DFT results

Cs2YbFe(CN)6 (Fm-3m, #225) was studied in r²SCAN, where its mean Bader basin volume (Cs) equals 42.9 Å³, its mean Bader basin volume (Yb) equals 14.4 Å³, its mean Bader basin volume (Fe) equals 7.8 Å³, its mean Bader basin volume (C) equals 10.7 Å³ and its mean Bader basin volume (N) equals 23.2 Å³.
Within r2SCAN+U, CuF2 (Pbca, #61) is found to have a mean Bader basin volume (Cu) of 9.3 Å³ and a mean Bader basin volume (F) of 11.6 Å³.
Ba6Sr2Mg (C2/m) was studied in r²SCAN, where its mean Bader basin volume (Ba) equals 61.0 Å³, its mean Bader basin volume (Sr) equals 49.0 Å³ and its mean Bader basin volume (Mg) equals 65.7 Å³.
Within r²SCAN, Cu2Au2Zn7 (C2/m, #12) is found to have a mean Bader basin volume (Cu) of 12.7 Å³, a mean Bader basin volume (Au) of 20.2 Å³ and a mean Bader basin volume (Zn) of 13.3 Å³.
Within r²SCAN, Gd3Rh2Cd3 (P-62m) is found to have a mean Bader basin volume (Gd) of 18.4 Å³, a mean Bader basin volume (Rh) of 24.9 Å³ and a mean Bader basin volume (Cd) of 26.1 Å³.
Within r²SCAN, La2Ag3 (I4/mmm, #139) is found to have a mean Bader basin volume (La) of 24.2 Å³ and a mean Bader basin volume (Ag) of 26.4 Å³.
Within r²SCAN, Sr2Sn3 (P4/mbm) is found to have a mean Bader basin volume (Sr) of 21.5 Å³ and a mean Bader basin volume (Sn) of 39.9 Å³.
Within r²SCAN, Zr6CN (P-31c, #163) is found to have a mean Bader basin volume (Zr) of 20.4 Å³, a mean Bader basin volume (C) of 15.1 Å³ and a mean Bader basin volume (N) of 12.5 Å³.
Within r²SCAN, CaAg2Zn2 (I4/mmm, #139) is found to have a mean Bader basin volume (Ca) of 15.0 Å³, a mean Bader basin volume (Ag) of 24.4 Å³ and a mean Bader basin volume (Zn) of 18.6 Å³.
Within r²SCAN, Ca4AuZn3 (Pmm2, #25) is found to have a mean Bader basin volume (Ca) of 16.5 Å³, a mean Bader basin volume (Au) of 39.2 Å³ and a mean Bader basin volume (Zn) of 34.1 Å³.
Within r2SCAN+rVV10, CsTa4S8 (R-3m) is found to have a mean Bader basin volume (Cs) of 38.3 Å³, a mean Bader basin volume (Ta) of 12.3 Å³ and a mean Bader basin volume (S) of 26.3 Å³.
Within r2SCAN+rVV10, CsRb2BAs2 (C2/c, #15) is found to have a mean Bader basin volume (Cs) of 39.9 Å³, a mean Bader basin volume (Rb) of 30.7 Å³, a mean Bader basin volume (B) of 16.3 Å³ and a mean Bader basin volume (As) of 46.2 Å³.